{"compound": "α-tetrafluoromethane", "space_group": "C2/c, no. 15", "method": "r2SCAN+D3(BJ)", "remark": "doubtful: two programs disagree under rVV10", "conventional cell volume (Z = 4) [Å³]": 252.8}
{"compound": "Ga2AlBSb4", "space_group": "P3m1, no. 156", "method": "DFT (r2SCAN)", "unit-cell volume [Å³]": 210.2, "number of atoms in the cell": 8}
{"compound": "ordered Zn0.5Hg0.5Se0.5Te0.5", "space_group": "Cm, no. 8", "method": "DFT (r2SCAN)", "unit cell volume [Å³]": 463.2, "number of atoms in the cell": 16}
{"compound": "Sc3RhO6", "space_group": "R3, no. 146", "method": "r2SCAN+rVV10", "cell volume (hexagonal axes) [Å³]": 339.6, "number of atoms in the cell": 30}
{"compound": "zinc-blende gallium antimonide", "method": "DFT (PBE)", "conventional cell volume [Å³]": 240.3, "number of formula units Z": 4}
{"compound": "Cs2KZnH5", "space_group": "I4/mcm, no. 140", "method": "r2SCAN+rVV10", "unit cell volume (36 atoms) [Å³]": 760.7}
{"compound": "Ba3As2S8", "space_group": "P-3m1, no. 164", "method": "DFT (PBEsol)", "cell volume (13 atoms) [Å³]": 334.2}
{"compound": "Rb2AgZrOF5", "space_group": "I4mm, no. 107", "method": "r2SCAN+D3(BJ)-ATM", "cell volume (20 atoms) [Å³]": 355.4}
{"compound": "Zr3Ni4Ge2Si2", "space_group": "Immm, no. 71", "method": "r2SCAN+rVV10", "volume of the unit cell [Å³]": 317.1, "number of formula units Z": 2}
{"compound": "Ga2AsSe", "space_group": "P4/mmm, no. 123", "method": "DFT (PBEsol)", "volume of the conventional unit cell (Z = 1) [Å³]": 76.60}
{"compound": "LiVO3 (lithium metavanadate)", "space_group": "Cm, no. 8", "method": "DFT (r2SCAN)", "unit cell volume [Å³]": 152.0, "number of formula units Z": 2}
{"compound": "Ag4SrCS", "space_group": "P-6m2, no. 187", "method": "DFT (PBEsol)", "cell volume (Z = 1) [Å³]": 142.0, "volume per atom [Å³]": 20.29}